When electron carriers in RuC4O4 (space group Ibam, orthorhombic) is calculated with HSE06+SOC, the 600 K Seebeck coefficient when doped to 1e+18 carriers per cubic centimeter is -784 μV/K, the 600 K Seebeck coefficient when doped to 1e+19 carriers per cubic centimeter is -586 μV/K, the 600 K Seebeck coefficient when doped to 1e+20 carriers per cubic centimeter is -388 μV/K and the 600 K Seebeck coefficient when doped to 1e+21 carriers per cubic centimeter is -195 μV/K.
We ran r2SCAN with HSE06 band edges on C at the O position (C_O) in CaAs2O6 (space group P-31m, trigonal) (at the allowed chemical potentials that minimize its formation energy) (remark: further charges may be stable) and found that its energy of defect formation with the Fermi level at the gap centre is 6.06 eV.
We ran r2SCAN on the (110) surface of Ti6Co7Al16 (space group Fm-3m) and found that its γ_surf is 2.03 J/m2.
We ran r2SCAN+rVV10 on AgCr2Te4 (space group Fd-3m, cubic) and found that its bulk modulus B is 59 GPa.
When GdBiO4 (space group P2_1/c, monoclinic) (for T = 300 K) is calculated with r2SCAN, the third-order force as a percentage of the second-order force for classical thermal displacements is 15, the percent of heat-carrying phonon scattering due to four-phonon processes is 10 and the tunnelling contribution as a percentage of thermal conductivity is 11.
We ran r2SCAN on Ba6Bi6O17 (space group Immm, orthorhombic) and found that its magnetization M is 0.00 μB/atom.
When Ho(OH)3 (space group P63/m) is calculated with HSE06 (remark: 4f levels left out), the calculated direct band gap is 5.51 eV.
When ZrTiMoPd (space group F-43m, cubic) is calculated with r2SCAN, the absorptive part of the interband relative permittivity at 0.5 eV is 84, the absorptive part of the interband relative permittivity at 0.75 eV is 74, the absorptive part of the interband relative permittivity at 1 eV is 68, the absorptive part of the interband relative permittivity at 1.25 eV is 53, the absorptive part of the interband relative permittivity at 1.5 eV is 40 and the absorptive part of the interband relative permittivity at 2 eV is 24.
We ran r2SCAN on Sr3Ca4Ag4 (space group Immm, orthorhombic) and found that its absorption cross section per unit volume of a small sphere in water from 400 to 700 nm is 59 μm²/μm³ and its absorption cross section per unit volume of a small sphere in water from 700 to 1350 nm is 4.9 μm²/μm³.
When Rh5CuIn4 (space group P4/mmm) is calculated with r2SCAN, the mean Bader atomic volume of rhodium is 17.4 Å³, the mean Bader atomic volume of copper is 11.3 Å³ and the mean Bader atomic volume of indium is 14.6 Å³.
We ran HSE06 with spin-orbit coupling where it matters, over all directions on In2SeS2 (space group P-3m1, trigonal) and found that its electron effective mass m* is 0.26 m_0.
We ran r2SCAN on Tl2TmF5 (space group Immm, orthorhombic) and found that its mean Bader atomic volume of thallium is 30.6 Å³, its mean Bader atomic volume of thulium is 12.2 Å³ and its mean Bader atomic volume of fluorine is 16.7 Å³.